Computed values

MACE-MPA-0 (machine-learned potential) predicts that AlIn3N4 [No. 156] has a unit-cell volume of 117.9 Å³ and a number of formula units Z of 1. optB88-vdW gives Ga5BN4P2 [No. 156] a unit cell volume of 160.0 Å³, a number of formula units Z of 1 and a volume per atom of 13.34 Å³.